Task: estimate the r2SCAN+DMFT at 600 K with a fixed double counting result for In1 Nb1 Ti1 V1 (No. 216) (double counting: fixed, bands: r2scan, kelvin: 600).
Answer: magnetic-ion character at the poorer band edge in DMFT, set to 0 if gapless or if a wide band determines the gap 0.00 % and electronic heat capacity coefficient by DMFT 12.4 mJ/(mol K²)

Q: What does r2SCAN+DMFT at 600 K with a fixed double counting give for Cr9CoB6 (I4/m)?
A: The magnetic-ion character at the poorer band edge in DMFT, set to 0 if gapless or if a wide band determines the gap is 0.00 % and the electronic heat capacity coefficient by DMFT is 38.2 mJ/(mol K²).

Q: What does PBEsol+DMFT at 600 K with a fixed double counting give for YFe4Ge2 (Pnnm)?
A: The magnetic-ion character at the poorer band edge in DMFT, set to 0 if gapless or if a wide band determines the gap is 0.00 % and the electronic heat capacity coefficient by DMFT is 150.5 mJ/(mol K²).

Q: What does PBEsol+DMFT at 600 K with a fixed double counting give for Co3 Ni2 Y1 (No. 191)?
A: The magnetic-ion character at the poorer band edge in DMFT, set to 0 if gapless or if a wide band determines the gap is 0.00 % and the electronic heat capacity coefficient by DMFT is 79.2 mJ/(mol K²).

Q: What does PBEsol+DMFT at 600 K with a fixed double counting give for ZrTi2S (Cmcm)?
A: The magnetic-ion character at the poorer band edge in DMFT, set to 0 if gapless or if a wide band determines the gap is 0.00 % and the electronic heat capacity coefficient by DMFT is 7.16 mJ/(mol K²).

Q: What does r2SCAN+DMFT at 600 K with a fixed double counting give for Al4 Co1 Gd2 Sn2 (No. 139)?
A: The magnetic-ion character at the poorer band edge in DMFT, set to 0 if gapless or if a wide band determines the gap is 0.00 % and the electronic heat capacity coefficient by DMFT is 4.32 mJ/(mol K²).

Task: estimate the r2SCAN+DMFT at 600 K with a fixed double counting result for C3 N2 Ti8 (No. 166) (double counting: fixed, bands: r2scan, kelvin: 600).
Answer: magnetic-ion character at the poorer band edge in DMFT, set to 0 if gapless or if a wide band determines the gap 0.00 % and electronic heat capacity coefficient by DMFT 16 mJ/(mol K²)

Q: What does PBEsol+DMFT at 600 K with a fixed double counting give for TiMoB2 (Pmc21) (double counting: fixed, bands: pbesol, kelvin: 600)?
A: The magnetic-ion character at the poorer band edge in DMFT, set to 0 if gapless or if a wide band determines the gap is 0.00 % and the electronic heat capacity coefficient by DMFT is 1.856 mJ/(mol K²).

Q: What does PBEsol+DMFT at 600 K with a fixed double counting give for Y3RhGe2 (Pnma)?
A: The magnetic-ion character at the poorer band edge in DMFT, set to 0 if gapless or if a wide band determines the gap is 0.00 % and the electronic heat capacity coefficient by DMFT is 9.84 mJ/(mol K²).

Task: estimate the r2SCAN+DMFT at 600 K with a fixed double counting result for Al8 Fe4 Y1 (No. 139) (double counting: fixed, bands: r2scan, kelvin: 600).
Answer: magnetic-ion character at the poorer band edge in DMFT, set to 0 if gapless or if a wide band determines the gap 0.00 % and electronic heat capacity coefficient by DMFT 113 mJ/(mol K²)

Task: estimate the PBEsol+DMFT at 600 K with a fixed double counting result for Ta4 Ti1 (No. 166).
Answer: magnetic-ion character at the poorer band edge in DMFT, set to 0 if gapless or if a wide band determines the gap 0.00 % and electronic heat capacity coefficient by DMFT 19.30 mJ/(mol K²)

Task: estimate the PBEsol+DMFT at 600 K with a fixed double counting result for Ga7 Ge1 Ni2 Y2 (No. 38) (double counting: fixed, bands: pbesol, kelvin: 600).
Answer: magnetic-ion character at the poorer band edge in DMFT, set to 0 if gapless or if a wide band determines the gap 0.00 % and electronic heat capacity coefficient by DMFT 8.3 mJ/(mol K²)